First-principles data

Mn2Co4SiSb (No. 166) by rVV10 (remark: another spin order may be lower) -> total magnetization 11.00 μB per formula unit
Ni3P (I-4) by GGA-PBE -> total magnetic moment 0.00 μB/formula unit
VNiPt2 (No. 123) by GGA-PBEsol -> net magnetisation per formula unit 1.08 μB
Mn2VS4 (No. 12) by GGA-PBEsol -> total spin moment per formula unit 5.10 μB
La2MnN4 (No. 62) by r²SCAN -> total magnetization 1.00 μB per formula unit
TiNb14Cr (No. 65) by r²SCAN -> magnetic moment 0.39 μB per formula unit
CeAg2Ga2 (No. 139) by revPBE (remark: another spin order may be lower) -> magnetic moment per formula unit 0.66 μB
chalcopyrite zinc germanium diphosphide (No. 122) by r²SCAN+rVV10 -> net magnetic moment 0.00 μB per formula unit
RbAgTe (No. 51) by r²SCAN -> net magnetic moment 0.00 μB/formula unit
CaCoRu2Si2 (No. 65) by r²SCAN -> net moment 0.00 μB/formula unit
EuNiSi2 (No. 63) by r²SCAN -> net magnetic moment 0.00 μB/formula unit
PdAl6 (Cmcm) by r²SCAN -> net magnetisation per formula unit 0.00 μB
KGa2Mo6N9 (No. 174) by r²SCAN (remark: the magnetic order is undecided) -> magnetic moment per formula unit 1.57 μB
Er3Zn4Si4 (No. 12) by GGA-PBEsol (remark: 4f moments left out) -> net magnetisation per formula unit 0.00 μB
CeRu2Si2 (No. 139) by r²SCAN -> net moment per formula unit 0.97 μB
Ni2TaGa (Fm-3m) by r²SCAN -> net magnetisation per formula unit 0.00 μB
TiPd2Zn (No. 225) by GGA-PBEsol -> net moment 0.00 μB/formula unit
Na4SO5 (No. 15) by r²SCAN -> total magnetization 0.00 μB per formula unit
Li4TaO4F (No. 12) by r²SCAN+rVV10 -> total magnetization 0.00 μB per formula unit
AlSnTaO6 (No. 150) by r²SCAN+rVV10 -> magnetic moment 0.00 μB/formula unit
Fe2Co3Ni3 (No. 47) by rev-vdW-DF2 (remark: another spin order may be lower) -> magnetic moment per formula unit 11.83 μB
CoAgRu (No. 10) by GGA-PBEsol (remark: another spin order may be lower) -> magnetic moment 2.04 μB/formula unit
BaSrNbWO6 (No. 216) by r²SCAN+U -> net magnetic moment 0.00 μB per formula unit
TiZn3Si (P4/nmm) by r²SCAN -> magnetic moment per formula unit 0.00 μB
MgPd4 (No. 198) by r²SCAN -> total spin moment 0.00 μB/formula unit
Er5HgTl3 (No. 193) by r²SCAN (remark: 4f moments left out) -> net magnetic moment 0.00 μB/formula unit
La5Ge3 (No. 193) by r²SCAN+D4 -> magnetic moment per formula unit 1.41 μB
Cu2GaBSe4 (No. 82) by HSEsol -> total magnetic moment 0.00 μB per formula unit
Ca3RhBi3 (No. 161) by r²SCAN -> magnetic moment 0.00 μB per formula unit
YAl3S6 (Ibam) by r²SCAN -> magnetic moment per formula unit 0.00 μB
RbNa2AuSi4 (I4/mcm) by r²SCAN+rVV10 -> magnetic moment 0.00 μB/formula unit
Y4Rh3PtSbTe3 (No. 160) by r²SCAN+rVV10 -> magnetic moment 0.00 μB/formula unit